First-principles data

We ran r2SCAN shifted to the HSE06 gap on GdHfF7 (P21) and found that its onset of direct absorption at 1 per μm is 9.24 eV, its theoretical onset above band gap is 0.06 eV, its onset of direct absorption at 10 per μm is 10.64 eV, its direct absorption at 589 nm is 0.00 per μm and its efficiency of an ideal solar cell 0.5 μm thick by direct absorption is 0.0 %.
We ran r2SCAN+rVV10 shifted to the HSE06 gap on Cs2Y2US6 (C2/m) and found that its onset of direct absorption at 1 per μm is 2.90 eV, its theoretical onset above band gap is 0.06 eV, its onset of direct absorption at 10 per μm is 4.60 eV, its direct absorption at 589 nm is 0.00 per μm and its efficiency of an ideal solar cell 0.5 μm thick by direct absorption is 3.0 %.
We ran r2SCAN+rVV10 shifted to the HSE06 gap on RbNaTl2Br4 (P2/m) and found that its onset of direct absorption at 1 per μm is 4.06 eV, its theoretical onset above band gap is 0.35 eV, its onset of direct absorption at 10 per μm is 4.80 eV, its direct absorption at 589 nm is 0.00 per μm and its efficiency of an ideal solar cell 0.5 μm thick by direct absorption is 0.2 %.
When CsLuW2O8 (P2/c) is calculated with r2SCAN shifted to the HSE06 gap, the onset of direct absorption at 1 per μm is 4.97 eV, the theoretical onset above band gap is 0.02 eV, the onset of direct absorption at 10 per μm is 5.19 eV, the direct absorption at 589 nm is 0.00 per μm and the efficiency of an ideal solar cell 0.5 μm thick by direct absorption is 0.0 %.
When C4H10N4O6 (P2_1/c) is calculated with r2SCAN+rVV10 shifted to the HSE06 gap, the onset of direct absorption at 1 per μm is 4.96 eV, the theoretical onset above band gap is 0.05 eV, the onset of direct absorption at 10 per μm is 5.89 eV, the direct absorption at 589 nm is 0.00 per μm and the efficiency of an ideal solar cell 0.5 μm thick by direct absorption is 0.0 %.
We ran r2SCAN+rVV10 shifted to the HSE06 gap on C10H11AuIN3 (P-1) and found that its onset of direct absorption at 1 per μm is 3.30 eV, its theoretical onset above band gap is 0.00 eV, its onset of direct absorption at 10 per μm is 3.32 eV, its direct absorption at 589 nm is 0.00 per μm and its efficiency of an ideal solar cell 0.5 μm thick by direct absorption is 2.3 %.
We ran r2SCAN+rVV10 shifted to the HSE06 gap on C14H11NO2 (P-1) and found that its onset of direct absorption at 1 per μm is 3.51 eV, its theoretical onset above band gap is 0.08 eV, its onset of direct absorption at 10 per μm is 3.63 eV, its direct absorption at 589 nm is 0.00 per μm and its efficiency of an ideal solar cell 0.5 μm thick by direct absorption is 1.2 %.
We ran r2SCAN+rVV10 shifted to the HSE06 gap on C8H12CdCl2N6O6 (P-1) and found that its onset of direct absorption at 1 per μm is 4.05 eV, its theoretical onset above band gap is 0.04 eV, its onset of direct absorption at 10 per μm is 4.06 eV, its direct absorption at 589 nm is 0.00 per μm and its efficiency of an ideal solar cell 0.5 μm thick by direct absorption is 0.0 %.